First-principles data

Compound & Symmetry & Theory & Remark & Result \\
\hline
Cu2CdSiSe4 & I-42m & HSE06 + SOC & - & undoped conductivity over relaxation time (900 K) 0.00072 ×10¹⁸ per Ω m s \\
Ag$_2$In$_2$Te$_3$Se & C2 & HSE06 + SOC & - & undoped conductivity over relaxation time (best conducting, 600 K) 0.0014 ×10¹⁸ per Ω m s; undoped conductivity over relaxation time (best conducting, 900 K) 0.033 ×10¹⁸ per Ω m s; undoped conductivity over relaxation time (second, 600 K) 0.0012 ×10¹⁸ per Ω m s; undoped conductivity over relaxation time (second, 900 K) 0.029 ×10¹⁸ per Ω m s; undoped conductivity over relaxation time (third, 600 K) 0.0012 ×10¹⁸ per Ω m s; undoped conductivity over relaxation time (third, 900 K) 0.029 ×10¹⁸ per Ω m s \\
Ba$_2$SrBi$_2$ & Cmc2$_1$ & r²SCAN + SOC & The undoped crystal's own electrons and holes change the coefficient by 10 μV/K or more up to 10¹⁹ per cm³ at 900 K, and the second set's often at heavier doping and lower temperature too. Those values hang on the gap, and on giving electrons and holes the same relaxation time. r2SCAN usually makes a gap too narrow. HSE06 gives these bands a gap of 0.88 eV & undoped conductivity over relaxation time (a, 600 K) 0.0043 ×10¹⁸ per Ω m s; undoped conductivity over relaxation time (a, 900 K) 0.090 ×10¹⁸ per Ω m s; undoped conductivity over relaxation time (b, 600 K) 0.00099 ×10¹⁸ per Ω m s; undoped conductivity over relaxation time (b, 900 K) 0.022 ×10¹⁸ per Ω m s; undoped conductivity over relaxation time (c, 600 K) 0.0019 ×10¹⁸ per Ω m s; undoped conductivity over relaxation time (c, 900 K) 0.038 ×10¹⁸ per Ω m s \\
Ag$_2$HgSiTe$_4$ & I-42m & HSE06 + SOC & - & undoped conductivity over relaxation time (a, 300 K) 7.3e-05 ×10¹⁸ per Ω m s; undoped conductivity over relaxation time (a, 600 K) 0.024 ×10¹⁸ per Ω m s; undoped conductivity over relaxation time (a, 900 K) 0.24 ×10¹⁸ per Ω m s; undoped conductivity over relaxation time (c, 300 K) 6.1e-05 ×10¹⁸ per Ω m s; undoped conductivity over relaxation time (c, 600 K) 0.019 ×10¹⁸ per Ω m s; undoped conductivity over relaxation time (c, 900 K) 0.17 ×10¹⁸ per Ω m s \\
Cu2 Hg1 S2 Sn1 Te2 & Fmm2 & r²SCAN + SOC & The undoped crystal's own electrons and holes change the coefficient by 10 μV/K or more up to 10²⁰ per cm³ at 300 K, up to 10²⁰ at 600 K and up to 10²¹ at 900 K, and the second set's often at heavier doping and lower temperature too. Those values, of which some even have their sign reversed, hang on the overlap, and on giving electrons and holes the same relaxation time. r2SCAN can close a real gap. HSE06 gives these bands a gap of 0.23 eV & undoped conductivity over relaxation time (a, 300 K) 6.3 ×10¹⁸ per Ω m s; undoped conductivity over relaxation time (a, 600 K) 7.9 ×10¹⁸ per Ω m s; undoped conductivity over relaxation time (a, 900 K) 11 ×10¹⁸ per Ω m s; undoped conductivity over relaxation time (b, 300 K) 7.4 ×10¹⁸ per Ω m s; undoped conductivity over relaxation time (b, 600 K) 10 ×10¹⁸ per Ω m s; undoped conductivity over relaxation time (b, 900 K) 15 ×10¹⁸ per Ω m s \\
AgBiS$_2$ & R-3m & r²SCAN + SOC & The undoped crystal's own electrons and holes change the coefficient by 10 μV/K or more up to 10¹⁹ per cm³ at 600 K and up to 10²⁰ at 900 K, and the second set's often at heavier doping and lower temperature too. Those values hang on the gap, and on giving electrons and holes the same relaxation time. r2SCAN usually makes a gap too narrow. HSE06 gives these bands a gap of 0.67 eV & undoped conductivity over relaxation time (a, 300 K) 0.0032 ×10¹⁸ per Ω m s; undoped conductivity over relaxation time (a, 600 K) 0.39 ×10¹⁸ per Ω m s; undoped conductivity over relaxation time (a, 900 K) 2.4 ×10¹⁸ per Ω m s; undoped conductivity over relaxation time (c, 300 K) 0.0012 ×10¹⁸ per Ω m s; undoped conductivity over relaxation time (c, 600 K) 0.16 ×10¹⁸ per Ω m s; undoped conductivity over relaxation time (c, 900 K) 1.1 ×10¹⁸ per Ω m s \\
TaSe3 & P21/m & r²SCAN + SOC & The undoped crystal's own electrons and holes change the coefficient by 10 μV/K or more up to 10²⁰ per cm³ at 300 K, up to 10²¹ at 600 K and up to 10²¹ at 900 K, and the second set's often at heavier doping and lower temperature too. Those values hang on the overlap, and on giving electrons and holes the same relaxation time. r2SCAN can close a real gap. HSE06 gives these bands no gap & undoped conductivity over relaxation time (best conducting, 300 K) 25 ×10¹⁸ per Ω m s; undoped conductivity over relaxation time (best conducting, 600 K) 30 ×10¹⁸ per Ω m s; undoped conductivity over relaxation time (best conducting, 900 K) 35 ×10¹⁸ per Ω m s; undoped conductivity over relaxation time (second, 300 K) 7.6 ×10¹⁸ per Ω m s; undoped conductivity over relaxation time (second, 600 K) 11 ×10¹⁸ per Ω m s; undoped conductivity over relaxation time (second, 900 K) 13 ×10¹⁸ per Ω m s \\
TeSe$_2$ & C2 & r²SCAN + SOC & The undoped crystal's own electrons and holes change the coefficient by 10 μV/K or more up to 10¹⁹ per cm³ at 900 K, and the second set's often at heavier doping and lower temperature too. Those values hang on the gap, and on giving electrons and holes the same relaxation time. r2SCAN usually makes a gap too narrow. HSE06 gives these bands a gap of 1.05 eV & undoped conductivity over relaxation time (best conducting, 600 K) 0.016 ×10¹⁸ per Ω m s; undoped conductivity over relaxation time (best conducting, 900 K) 0.30 ×10¹⁸ per Ω m s; undoped conductivity over relaxation time (second, 600 K) 0.0075 ×10¹⁸ per Ω m s; undoped conductivity over relaxation time (second, 900 K) 0.14 ×10¹⁸ per Ω m s; undoped conductivity over relaxation time (third, 600 K) 0.0064 ×10¹⁸ per Ω m s; undoped conductivity over relaxation time (third, 900 K) 0.12 ×10¹⁸ per Ω m s \\
Mg$_2$ScNbN$_4$ & P2/m & HSE06 + SOC & - & undoped conductivity over relaxation time (best conducting, 600 K) 0.00019 ×10¹⁸ per Ω m s; undoped conductivity over relaxation time (best conducting, 900 K) 0.013 ×10¹⁸ per Ω m s; undoped conductivity over relaxation time (second, 600 K) 0.00013 ×10¹⁸ per Ω m s; undoped conductivity over relaxation time (second, 900 K) 0.0095 ×10¹⁸ per Ω m s; undoped conductivity over relaxation time (third, 600 K) 6.3e-05 ×10¹⁸ per Ω m s; undoped conductivity over relaxation time (third, 900 K) 0.0043 ×10¹⁸ per Ω m s \\
Ca3Ge2P4 & P21/c & HSE06 + SOC & - & undoped conductivity over relaxation time (best conducting, 900 K) 0.0020 ×10¹⁸ per Ω m s; undoped conductivity over relaxation time (second, 900 K) 0.0013 ×10¹⁸ per Ω m s; undoped conductivity over relaxation time (third, 900 K) 0.0010 ×10¹⁸ per Ω m s \\
AgCuIn$_2$S$_4$ & I-4 & HSE06 + SOC & - & undoped conductivity over relaxation time (a, 900 K) 0.0030 ×10¹⁸ per Ω m s; undoped conductivity over relaxation time (c, 900 K) 0.0030 ×10¹⁸ per Ω m s \\
HgSbAs & R3m & r²SCAN + SOC & The undoped crystal's own electrons and holes change the coefficient by 10 μV/K or more up to 10²¹ per cm³ at 300 K, up to 10²¹ at 600 K and up to 10²¹ at 900 K, and the second set's often at heavier doping and lower temperature too. Those values, of which some even have their sign reversed, hang on the overlap, and on giving electrons and holes the same relaxation time. r2SCAN can close a real gap. HSE06 gives these bands no gap & undoped conductivity over relaxation time (a, 300 K) 120 ×10¹⁸ per Ω m s; undoped conductivity over relaxation time (a, 600 K) 120 ×10¹⁸ per Ω m s; undoped conductivity over relaxation time (a, 900 K) 120 ×10¹⁸ per Ω m s; undoped conductivity over relaxation time (c, 300 K) 160 ×10¹⁸ per Ω m s; undoped conductivity over relaxation time (c, 600 K) 170 ×10¹⁸ per Ω m s; undoped conductivity over relaxation time (c, 900 K) 170 ×10¹⁸ per Ω m s \\
MgZn3Te4 & I-42m & r²SCAN + SOC & - & undoped conductivity over relaxation time (a, 900 K) 7e-05 ×10¹⁸ per Ω m s; undoped conductivity over relaxation time (c, 900 K) 6.3e-05 ×10¹⁸ per Ω m s \\
BaAuSe$_3$ & P2$_1$/m & r²SCAN + SOC & The undoped crystal's own electrons and holes change the coefficient by 10 μV/K or more up to 10²¹ per cm³ at 300 K, up to 10²¹ at 600 K and up to 10²¹ at 900 K, and the second set's often at heavier doping and lower temperature too. Those values, of which some even have their sign reversed, hang on the overlap, and on giving electrons and holes the same relaxation time. r2SCAN can close a real gap. HSE06 gives these bands no gap & undoped conductivity over relaxation time (300 K) 190 ×10¹⁸ per Ω m s; undoped conductivity over relaxation time (600 K) 190 ×10¹⁸ per Ω m s; undoped conductivity over relaxation time (900 K) 190 ×10¹⁸ per Ω m s \\
Cu2ZnSnS4 & Pmn21 & r²SCAN + SOC & The undoped crystal's own electrons and holes change the coefficient by 10 μV/K or more up to 10¹⁹ per cm³ at 600 K and up to 10²⁰ at 900 K, and the second set's often at heavier doping and lower temperature too. Those values, of which some even have their sign reversed, hang on the gap, and on giving electrons and holes the same relaxation time. r2SCAN usually makes a gap too narrow. HSE06 gives these bands a gap of 1.22 eV & undoped conductivity over relaxation time (a, 300 K) 0.00088 ×10¹⁸ per Ω m s; undoped conductivity over relaxation time (a, 600 K) 0.10 ×10¹⁸ per Ω m s; undoped conductivity over relaxation time (a, 900 K) 0.61 ×10¹⁸ per Ω m s; undoped conductivity over relaxation time (b, 300 K) 0.00060 ×10¹⁸ per Ω m s; undoped conductivity over relaxation time (b, 600 K) 0.073 ×10¹⁸ per Ω m s; undoped conductivity over relaxation time (b, 900 K) 0.43 ×10¹⁸ per Ω m s \\
InSb$_3$S$_6$ & P2$_1$/m & HSE06 + SOC & - & undoped conductivity over relaxation time (900 K) 0.00029 ×10¹⁸ per Ω m s \\
SnSiP$_3$ & Pnma & HSE06 + SOC & - & undoped conductivity over relaxation time (300 K) 210 ×10¹⁸ per Ω m s; undoped conductivity over relaxation time (600 K) 210 ×10¹⁸ per Ω m s; undoped conductivity over relaxation time (900 K) 210 ×10¹⁸ per Ω m s \\
BiCuS$_2$ & Pnma & r²SCAN + SOC & The undoped crystal's own electrons and holes change the coefficient by 10 μV/K or more up to 10¹⁹ per cm³ at 600 K and up to 10²⁰ at 900 K, and the second set's often at heavier doping and lower temperature too. Those values, of which some even have their sign reversed, hang on the gap, and on giving electrons and holes the same relaxation time. r2SCAN usually makes a gap too narrow & undoped conductivity over relaxation time (300 K) 7.3e-05 ×10¹⁸ per Ω m s; undoped conductivity over relaxation time (600 K) 0.049 ×10¹⁸ per Ω m s; undoped conductivity over relaxation time (900 K) 0.56 ×10¹⁸ per Ω m s \\
Zn2PdO4 & Imma & HSE06 + SOC & - & undoped conductivity over relaxation time (a, 900 K) 0.00079 ×10¹⁸ per Ω m s; undoped conductivity over relaxation time (b, 900 K) 0.00043 ×10¹⁸ per Ω m s; undoped conductivity over relaxation time (c, 900 K) 0.00046 ×10¹⁸ per Ω m s \\
Cu$_2$CdSiS$_4$ & I-42m & r²SCAN + SOC & - & undoped conductivity over relaxation time (a, 900 K) 0.0019 ×10¹⁸ per Ω m s; undoped conductivity over relaxation time (c, 900 K) 0.0015 ×10¹⁸ per Ω m s \\
ordered InSe$_{0.75}$S$_{0.25}$ & P6$_3$mc & r²SCAN + SOC & The undoped crystal's own electrons and holes change the coefficient by 10 μV/K or more up to 10¹⁸ per cm³ at 900 K, and the second set's often at heavier doping and lower temperature too. Those values hang on the gap, and on giving electrons and holes the same relaxation time. r2SCAN usually makes a gap too narrow. HSE06 gives these bands a gap of 1.25 eV & undoped conductivity over relaxation time (600 K) 0.00049 ×10¹⁸ per Ω m s; undoped conductivity over relaxation time (900 K) 0.017 ×10¹⁸ per Ω m s \\
Cd$_3$Zn$_2$TeSe$_4$ & Imm2 & r²SCAN + SOC & The undoped crystal's own electrons and holes change the coefficient by 10 μV/K or more up to 10¹⁸ per cm³ at 900 K, and the second set's often at heavier doping and lower temperature too. Those values hang on the gap, and on giving electrons and holes the same relaxation time. r2SCAN usually makes a gap too narrow. HSE06 gives these bands a gap of 1.21 eV & undoped conductivity over relaxation time (600 K) 0.0017 ×10¹⁸ per Ω m s; undoped conductivity over relaxation time (900 K) 0.038 ×10¹⁸ per Ω m s \\
K$_2$AgBi & Cmcm & r²SCAN + SOC & The undoped crystal's own electrons and holes change the coefficient by 10 μV/K or more up to 10¹⁸ per cm³ at 900 K, and the second set's often at heavier doping and lower temperature too. Those values hang on the gap, and on giving electrons and holes the same relaxation time. r2SCAN usually makes a gap too narrow. HSE06 gives these bands a gap of 1.12 eV & undoped conductivity over relaxation time (600 K) 0.00033 ×10¹⁸ per Ω m s; undoped conductivity over relaxation time (900 K) 0.017 ×10¹⁸ per Ω m s \\
HfPdSi & Pnma & r²SCAN + SOC & The undoped crystal's own electrons and holes change the coefficient by 10 μV/K or more up to 10²⁰ per cm³ at 300 K, up to 10²¹ at 600 K and up to 10²¹ at 900 K, and the second set's often at heavier doping and lower temperature too. Those values, of which some even have their sign reversed, hang on the overlap, and on giving electrons and holes the same relaxation time. HSE06 gives these bands no gap & undoped conductivity over relaxation time (c, 300 K) 12 ×10¹⁸ per Ω m s; undoped conductivity over relaxation time (c, 600 K) 19 ×10¹⁸ per Ω m s; undoped conductivity over relaxation time (c, 900 K) 27 ×10¹⁸ per Ω m s \\
Pb$_2$Te$_3$ & C2/c & r²SCAN + SOC & The undoped crystal's own electrons and holes change the coefficient by 10 μV/K or more up to 10¹⁸ per cm³ at 300 K, up to 10¹⁹ at 600 K and up to 10²⁰ at 900 K, and the second set's often at heavier doping and lower temperature too. Those values hang on the gap, and on giving electrons and holes the same relaxation time. r2SCAN usually makes a gap too narrow. HSE06 gives these bands a gap of 0.42 eV & undoped conductivity over relaxation time (third, 300 K) 0.0078 ×10¹⁸ per Ω m s; undoped conductivity over relaxation time (third, 600 K) 0.41 ×10¹⁸ per Ω m s; undoped conductivity over relaxation time (third, 900 K) 1.9 ×10¹⁸ per Ω m s \\
Au3NbTe2Se2 & Cmm2 & HSE06 + SOC & - & undoped conductivity over relaxation time (900 K) 0.00085 ×10¹⁸ per Ω m s \\
Cu$_2$BeSnS$_4$ & I-42m & r²SCAN + SOC & The undoped crystal's own electrons and holes change the coefficient by 10 μV/K or more up to 10¹⁹ per cm³ at 600 K and up to 10²⁰ at 900 K, and the second set's often at heavier doping and lower temperature too. Those values, of which some even have their sign reversed, hang on the gap, and on giving electrons and holes the same relaxation time. r2SCAN usually makes a gap too narrow. HSE06 gives these bands a gap of 1.16 eV & undoped conductivity over relaxation time (a, 300 K) 0.0029 ×10¹⁸ per Ω m s; undoped conductivity over relaxation time (a, 600 K) 0.22 ×10¹⁸ per Ω m s; undoped conductivity over relaxation time (a, 900 K) 1.3 ×10¹⁸ per Ω m s; undoped conductivity over relaxation time (c, 300 K) 0.0015 ×10¹⁸ per Ω m s; undoped conductivity over relaxation time (c, 600 K) 0.10 ×10¹⁸ per Ω m s; undoped conductivity over relaxation time (c, 900 K) 0.53 ×10¹⁸ per Ω m s \\
SrAu$_2$P$_4$ & Fddd & HSE06 + SOC & - & undoped conductivity over relaxation time (300 K) 0.00078 ×10¹⁸ per Ω m s; undoped conductivity over relaxation time (600 K) 0.15 ×10¹⁸ per Ω m s; undoped conductivity over relaxation time (900 K) 1.1 ×10¹⁸ per Ω m s \\
TlMo$_3$Te$_3$ & P6$_3$/m & HSE06 + SOC & - & undoped conductivity over relaxation time (300 K) 47 ×10¹⁸ per Ω m s; undoped conductivity over relaxation time (600 K) 52 ×10¹⁸ per Ω m s; undoped conductivity over relaxation time (900 K) 53 ×10¹⁸ per Ω m s \\
ZrSe$_2$S & P2$_1$/m & r²SCAN + SOC & The undoped crystal's own electrons and holes change the coefficient by 10 μV/K or more up to 10¹⁸ per cm³ at 600 K and up to 10¹⁹ at 900 K, and the second set's often at heavier doping and lower temperature too. Those values, of which some even have their sign reversed, hang on the gap, and on giving electrons and holes the same relaxation time. r2SCAN usually makes a gap too narrow. HSE06 gives these bands a gap of 1.25 eV & undoped conductivity over relaxation time (best conducting, 600 K) 0.034 ×10¹⁸ per Ω m s; undoped conductivity over relaxation time (best conducting, 900 K) 0.74 ×10¹⁸ per Ω m s; undoped conductivity over relaxation time (second, 600 K) 0.0061 ×10¹⁸ per Ω m s; undoped conductivity over relaxation time (second, 900 K) 0.13 ×10¹⁸ per Ω m s; undoped conductivity over relaxation time (third, 600 K) 0.00097 ×10¹⁸ per Ω m s; undoped conductivity over relaxation time (third, 900 K) 0.015 ×10¹⁸ per Ω m s \\
CdZn$_4$Te$_4$S & Imm2 & r²SCAN + SOC & - & undoped conductivity over relaxation time (a, 900 K) 0.00077 ×10¹⁸ per Ω m s; undoped conductivity over relaxation time (b, 900 K) 0.00057 ×10¹⁸ per Ω m s; undoped conductivity over relaxation time (c, 900 K) 0.00068 ×10¹⁸ per Ω m s \\
Cd3Te2Se & Cc & HSE06 + SOC & - & undoped conductivity over relaxation time (900 K) 0.0021 ×10¹⁸ per Ω m s \\